According to PBE, Co2NBr in P3m1, No. 156 (remark: doubtful) has a unit cell volume of 58.13 Å³ and a number of atoms in the cell of 4.
According to PBEsol, InGaPAs in Cm, No. 8 has a volume of the unit cell of 573.7 Å³ and a number of formula units Z of 6.
According to PBEsol, PtNi3Ge2Si2 in Pm, No. 6 has a unit cell volume (Z = 1) of 106.1 Å³ and a volume per atom of 13.27 Å³.
According to r2SCAN, ZrSnS4 in Imma has a volume of the conventional unit cell (24 atoms) of 573.7 Å³ and a volume per atom of 23.90 Å³.
At the LDA level, CsCl-type iron monoaluminide shows a unit-cell volume (Z = 1) of 22.20 Å³.
At the PET-OMAD-S (machine-learned potential) level, AgCu4Zn5 in P4/mmm, No. 123 shows a unit cell volume (10 atoms) of 128.7 Å³.
According to vdW-DF2, Nb2PtCu in C2/m has a cell volume (Z = 2) of 136.3 Å³.
According to HSEsol, BaOsRhP2 in I-4m2, No. 119 has a unit cell volume of 193.3 Å³ and a number of atoms in the cell of 10.
At the r2SCAN level, HfCo4Al5 in P4/mmm, No. 123 shows a volume of the unit cell of 126.1 Å³ and a number of formula units Z of 1.
According to r2SCAN, Cs4BeP2 in R-3m, No. 166 has a cell volume V (hexagonal axes) of 858.0 Å³, a number of atoms in the cell of 21 and a volume per atom of 40.86 Å³.
According to LDA, SrYPd2 in P4/mmm has a unit cell volume (4 atoms) of 87.32 Å³ and a volume per atom of 21.83 Å³.
At the r2SCAN level, Ta3Co4Be8 in Fm-3m, No. 225 shows a unit-cell volume (120 atoms) of 1246 Å³ and a volume per atom of 10.38 Å³.